Computed values

* strontium lead telluride (SrPb5Te6) (space group C2/m, No. 12), at 3 GPa: DFT-r2SCAN distance from Te to its farthest first-shell neighbor 3.249 Å, ΔV/V_0 -6.190 %